DFT results

crystal & space group & system & functional & remark & result & experiment \\
\hline
W2MgLi2O8 & P-1 & - & r²SCAN shifted to the HSE06 gap & - & index of refraction at 589 nm for light polarized 26° from the c-axis 2.04; RI at 589 nm (vibration direction 19° from a) 2.13; 589 nm refractive index along an indicatrix axis inclined at 55° to b 2.16 & - \\
alpha-SnSe & Pnma & holes & r²SCAN+SOC & The undoped crystal's own electrons and holes change the coefficient by 10 μV/K or more up to 10¹⁸ per cm³ at 900 K, and the second set's often at heavier doping and lower temperature too. Those values hang on the gap, and on giving electrons and holes the same relaxation time. r2SCAN usually makes a gap too narrow. HSE06 gives these bands a gap of 1.01 eV & thermoelectric power at 900 K and a carrier density of 1e+18 cm⁻³ 348 μV/K; thermoelectric power at 900 K and a carrier density of 1e+19 cm⁻³ 453 μV/K; thermoelectric power at 900 K and a carrier density of 1e+20 cm⁻³ 266 μV/K; thermoelectric power at 900 K and a carrier density of 1e+21 cm⁻³ 105 μV/K & - \\
rhombohedral iron trifluoride & - & - & r²SCAN+U & - & first-neighbor distance r(Fe–F) 1.93 Å & - \\
bismuthinite (Bi2S3) & Pnma & - & DFT-HSE06 & - & computed lowest direct bandgap 2.00 eV & Bi2S3 (Pnma): smallest direct gap = 1.7 eV (electrodeposited film) \\
In6ZrSc & P4/mmm & - & DFT-r2SCAN & - & nearest-neighbour spacing d(In–In) 3.16 Å; first-neighbor distance r(Sc–In) 3.16 Å; first-neighbor distance r(Zr–In) 3.17 Å & - \\
YPtSb & F-43m & electrons & r²SCAN+SOC & The undoped crystal's own electrons and holes change the coefficient by 10 μV/K or more up to 10¹⁸ per cm³ at 600 K and up to 10¹⁹ at 900 K, and the second set's often at heavier doping and lower temperature too. Those values, of which some even have their sign reversed, hang on the gap, and on giving electrons and holes the same relaxation time. HSE06 gives these bands a gap of 0.58 eV & thermoelectric power at 600 K and a carrier density of 1e+18 cm⁻³ -200 μV/K; thermoelectric power at 600 K and a carrier density of 1e+19 cm⁻³ -310 μV/K; thermoelectric power at 600 K and a carrier density of 1e+20 cm⁻³ -250 μV/K; thermoelectric power at 600 K and a carrier density of 1e+21 cm⁻³ -131 μV/K & - \\
ordered CdTe0.25Se0.75 & R3m & electrons in the conduction band & r²SCAN+SOC & The undoped crystal's own electrons and holes change the coefficient by 10 μV/K or more up to 10¹⁸ per cm³ at 600 K and up to 10¹⁹ at 900 K, and the second set's often at heavier doping and lower temperature too. Those values hang on the gap, and on giving electrons and holes the same relaxation time. r2SCAN usually makes a gap too narrow. HSE06 gives these bands a gap of 0.63 eV & thermoelectric power at 600 K and a carrier density of 1e+18 cm⁻³ -222 μV/K; thermoelectric power at 600 K and a carrier density of 1e+19 cm⁻³ -122 μV/K & - \\
Ru2Ta2Y & I4/mmm & - & DFT-r2SCAN & - & ρλ figure of merit along the worst transport axis 17.1 ×10⁻¹⁶ Ω m² & - \\
Hf3ScY2N6 & C2/m & - & DFT-r2SCAN & - & computed SOC-corrected band gap 0.00 eV & - \\
Bi2In3Mg8 & Cmmm & - & DFT-r2SCAN & - & ħω_p 3.54 eV; rms electron group velocity at EF 6.21 ×10⁵ m/s; ρ0λ product 26.0 ×10⁻¹⁶ Ω m²; ωp,min 3.29 eV; maximum plasma frequency 3.96 eV; best-axis ρλ 21.4 ×10⁻¹⁶ Ω m² & - \\
NbNaSe2 & P6_3/mmc & - & r²SCAN+rVV10 & - & compression modulus 71 GPa & - \\
Ag6Ba5 & Cmmm & - & DFT-r2SCAN & - & DOS at EF 0.61 per eV per atom & - \\
OsKRbF6 & P312 & - & DFT-r2SCAN & - & c-axis hole effective mass 46 m_0 & - \\
MoLaO4 & C2/c & at 600 K & r²SCAN+U & - & median mean free path Λ of thermal energy carriers 5.2 nm; median group speed of heat-conducting phonon modes 2.9 km/s; thermal-conductivity-weighted median phonon lifetime 1.7 ps & - \\
Sr3In8Sn3 & Immm & - & DFT-r2SCAN & - & strontium 4d density of states at the Fermi energy per eV per strontium atom 0.27; indium 5s density of states at the Fermi energy per eV per indium atom 0.061; indium 5p density of states at the Fermi energy per eV per indium atom 0.26; tin 5s density of states at the Fermi energy per eV per tin atom 0.078; tin 5p density of states at the Fermi energy per eV per tin atom 0.32 & - \\
SnCo5Li4O12 & C2/m & - & r²SCAN+U shifted to the HSE06 gap & - & refractive index n for 589 nm light polarised normal to (001) 2.17; RI at 589 nm (along a) 2.53; nb(589 nm) 2.57 & - \\
russellite BWO & - & native Bi interstitial (Bi_i), in the growth that favours it most & r²SCAN with HSE06 band edges & further charges may be stable & ΔEf(q = +5) with the Fermi energy at the VBM -5.01 eV; ΔEf(q = +4) with the Fermi energy at the VBM -3.66 eV; ΔEf(q = +3) with the Fermi energy at the VBM -2.58 eV; ΔEf(q = +1) with the Fermi energy at the VBM 2.66 eV & - \\
ScGa2AlN4 & R-3m & - & DFT-PBEsol & - & C13 94.13 GPa; C33 502.5 GPa; C44 109.2 GPa; VRH Poisson's ratio 0.253; aggregate compressional wave velocity VP 8.459 km/s; transverse sound velocity vt of the polycrystalline aggregate 4.862 km/s & - \\
Y6BiAs2P3 & C2/m & - & DFT-r2SCAN & - & elastic constant C46 -8.8 GPa & - \\
Sc2Y2BCl5 & C2/m & - & DFT-r2SCAN & - & DOS at EF 0.37 per eV per atom & - \\
BeAg2SnSe4 & I-42m & +2% biaxial strain in the (001) plane & DFT-PBEsol & - & average volume per atom 24.2 Å^3/atom & - \\
Ta2Ni2Mg2O9 & Pbcn & - & r²SCAN+U & - & average volume per atom 10.7 Å^3/atom & - \\
AgPt5Y6 & Immm & - & DFT-r2SCAN & - & Y 4d orbital occupancy per atom 2.1; Y 4d-band center vs. EF (occupied states) -2.89 eV; Pt 5d orbital occupancy per atom 9.0; Pt 5d-band center vs. EF (occupied states) -3.49 eV; Ag 4d orbital occupancy per atom 9.7; Ag 4d-band center vs. EF (occupied states) -5.52 eV & - \\
IrNi & Pm-3m & - & MACE-MPA-0 (machine-learned potential) & - & C11 258.0 GPa; C12 308.0 GPa; C44 173.2 GPa & - \\